Calculated properties

YPtSb (yttrium platinum antimonide) [F-43m, #216], (110) facet, YPtSb termination above YPtSb by r2SCAN -> isotropic surface stress f (tensile positive) 1.3 N/m
C$_{20}$H$_{16}$N$_{2}$O$_{8}$ [P-1, #2] by r²SCAN+rVV10 -> single-crystal elastic constant C44 8.9 GPa, single-crystal elastic constant C55 7.0 GPa, single-crystal elastic constant C66 10.4 GPa, single-crystal elastic constant C14 0.6 GPa, single-crystal elastic constant C15 1.2 GPa, single-crystal elastic constant C16 -3.1 GPa
Zn2PtBr8 [C2/m] by r²SCAN+rVV10 -> valence-band separation E$_{v1}$ − E$_{v2}$ 0.00 eV
NaGeAsSe3 [P21/m] by r²SCAN+rVV10 -> shortest Ge–Se bond length 2.51 Å, shortest As–Se bond length 2.68 Å, shortest Na–Se bond length 2.92 Å